ordered Hf₀.₅Zr₀.₅O₂ [Pc], nearest-neighbor Al_Hf–Ta_Hf pair, ordered alloy structure by PBE0 (remark: some electrons of Al_Hf–Ta_Hf(-4) may be the host's own; Al_Hf–Ta_Hf(-4) may not be converged; some electrons of Ta_Hf(-3) may be the host's own) => complex binding energy for Al_Hf⁻ + Ta_Hf³⁻ → (Al_Hf–Ta_Hf)⁴⁻ (energy cost of separating the pair) -0.22 eV